First-principles data

We ran MACE-MPA-0 (machine-learned potential) on PbHg₂Zn₂Se₅ in I-4m2 and found that its cell volume V is 587.7 Å³ and its number of formula units Z is 2.
We ran DFT (PBE) on In₃AlO₆ in R3 and found that its cell volume V (hexagonal axes) is 359.1 Å³, its number of formula units Z is 3 and its volume per atom is 11.97 Å³.
We ran PET-MAD-S 1.6 (machine-learned potential) on Cs₂LiOCl in P4/mmm and found that its cell volume V (5 atoms) is 135.8 Å³ and its volume per atom is 27.16 Å³.
We ran DFT (PBE) on MnFePt₆ in Fm-3m and found that its cell volume V (32 atoms) is 481.6 Å³ and its volume per atom is 15.05 Å³.
We ran DFT (PBE) on HfVW in Imma and found that its cell volume V (12 atoms) is 207.7 Å³.
We ran PET-OMat-S (machine-learned potential) on SbAlAs₂ in P3m1 and found that its cell volume V (4 atoms) is 111.7 Å³.
We ran HISS on BaNiS₃ in P6₃/mmc and found that its cell volume V (Z = 2) is 214.7 Å³.
When Fe₂Al₂Si₃ in P6₃/mmc is calculated with DFT (r2SCAN), the cell volume V (28 atoms) is 353.1 Å³.
When Rb₃BrI₂ in P4/mmm is calculated with DFT (PBEsol), the cell volume V (6 atoms) is 233.1 Å³ and the volume per atom is 38.85 Å³.
When VRu7 in Fm-3m is calculated with DFT (PBEsol), the cell volume V (Z = 4) is 426.4 Å³.
When HgAlSBr in Cm is calculated with DFT (PBEsol), the cell volume V is 224.6 Å³ and the number of atoms in the cell is 8.
When Mg₃Ti₄Al in P4/mmm is calculated with HISS, the cell volume V is 142.2 Å³ and the number of formula units Z is 1.
We ran DFT (PBEsol) on Mg2Ga2AlVS6Se2 in Cm and found that its cell volume V is 635.1 Å³ and its number of atoms in the cell is 28.
We ran HSE12s+SOC on RbTlS in R3m and found that its cell volume V (hexagonal axes) is 308.8 Å³ and its number of formula units Z is 3.
When LiYO₂ in R-3m is calculated with DFT (r2SCAN), the cell volume V (hexagonal axes) is 146.4 Å³ and the number of formula units Z is 3.
When B₃AsSe₆ in R-3 is calculated with DFT (r2SCAN), the cell volume V (hexagonal axes) is 1816 Å³ and the number of formula units Z is 6.
When In5PAs4 in R-3m is calculated with DFT (PBEsol), the cell volume V (hexagonal axes) is 664.3 Å³ and the number of atoms in the cell is 30.
When Be₃B₂O₆ in P31m is calculated with DFT (r2SCAN), the cell volume V is 79.09 Å³, the number of formula units Z is 1 and the volume per atom is 7.190 Å³.
We ran DFT (r2SCAN) on Mn₃Pt in P-4m2 and found that its cell volume V (4 atoms) is 58.28 Å³.
We ran r²SCAN+rVV10 on LaGeP₂ in P1 and found that its cell volume V is 357.4 Å³ and its number of atoms in the cell is 16.
When Al₂IrO₆ in Pnnm is calculated with DFT (r2SCAN), the cell volume V is 178.7 Å³ and the number of atoms in the cell is 18.
We ran DFT (r2SCAN) on KGaTe₂ in I4/mcm and found that its cell volume V (16 atoms) is 521.5 Å³.
We ran DFT (r2SCAN) on Al₃NP₂ in P3m1 and found that its cell volume V (Z = 1) is 101.1 Å³.
When CoPSe (cobalt phosphoselenide) in P2₁3 is calculated with PET-OMAD-S (machine-learned potential), the cell volume V (Z = 4) is 168.2 Å³.